Computed values

ScHfSi [No. 26] was studied in r2SCAN meta-GGA, where its magnetic moment per formula unit equals 0.00 μB.
UAl<sub>3</sub> [No. 221] was studied in r²SCAN-L (remark: in its own antiferromagnetic order), where its net magnetic moment per formula unit equals 0.00 μB.